Simulation summary

When Mg4P6ON12 [I-43m] (at T = 300 K) is calculated with r²SCAN, the phonon thermal conductivity of the isotopically pure crystal is 40 W m-1 K-1, the isochoric heat capacity per unit volume is 2.06 MJ/(m³ K), the heat-capacity-weighted phonon–phonon linewidth in per cent of frequency is 0.48 and the third-order force as a percentage of the second-order force for classical thermal displacements is 10.

When Zn4B6O13 [I-43m] (at 600 K) is calculated with r²SCAN, the phonon thermal conductivity of the isotopically pure crystal is 13 W m-1 K-1, the isochoric heat capacity per unit volume is 3.78 MJ/(m³ K) and the third-order force as a percentage of the second-order force for classical thermal displacements is 15.

When LiCa4B3N6 [Im-3m] (at T = 600 K) is calculated with r²SCAN, the phonon thermal conductivity of the isotopically pure crystal is 2.4 W m-1 K-1, the lattice thermal conductivity including grain-boundary scattering (100 nm grains) is 2.1 W m-1 K-1 and the isochoric heat capacity per unit volume is 2.85 MJ/(m³ K).